Simulation summary

formula; symmetry; method; distance to the convex hull [meV per atom]; cohesive energy (E_coh) [eV per atom]; DOS(E_F) [per eV per atom]; Sommerfeld constant without mass enhancement [mJ/(mol K²)]; calculated density [g cm⁻³]
In₅Rh₆Mn; #65; r²SCAN; 0.0; 4.52; 0.23; 6.6; 10.74
GaRu₅Sc₂Si₂; #127; r²SCAN; 0.0; 5.88; 0.63; 15.0; 8.10